Simulation summary

RbKTl2Br4 (P2/m) by HSE06 => highest zone-centre vibration of the computed cell 104.4 cm⁻¹
Sc2TeO6 (P4_2/mnm), ISPIN = 1 by r²SCAN+rVV10 => theoretical least direct gap 3.10 eV
CdRhNpO6 (P-31c) by r2SCAN => field gradient Vzz (Cd) 2.46 ×10²¹ V/m², field gradient's asymmetry (Cd) 0.69, field gradient Vzz (Rh) -14.6 ×10²¹ V/m², field gradient's asymmetry (Rh) 0.07, field gradient Vzz (O) 7.92 ×10²¹ V/m², field gradient's asymmetry (O) 0.90
WMoFeB2 (Imm2) by r2SCAN => field gradient Vzz (W) 2.02 ×10²¹ V/m², field gradient's asymmetry (W) 0.65, field gradient Vzz (Mo) 1.51 ×10²¹ V/m², field gradient's asymmetry (Mo) 0.14, quadrupole coupling size (Mo) 0.802 MHz, highest NQR line (Mo) 0.240 MHz
Ta2CrFe (Fm-3m) by HSE06 => density of states within about 0.4 eV of the Fermi level 0.184 states/eV per atom
ThTc2Si2 (I4/mmm) by r2SCAN => shear modulus 34 GPa, Young's modulus 94 GPa
LaAg7O12 (Im-3) by r2SCAN => volume 12.2 Å³ per atom
Al4PAs2Sb (I-42m), uniaxial [100] strain of +1% by r2SCAN => lowest optical phonon at the zone centre (negative if imaginary) 97.78 cm⁻¹, mean lattice thermal conductivity at 300 K 41.06 W/(m K), lattice thermal conductivity across the c axis at 300 K 42.06 W/(m K), lattice thermal conductivity along the c axis at 300 K 39.06 W/(m K), mean lattice thermal conductivity at 300 K with a single isotope of each element 41.67 W/(m K)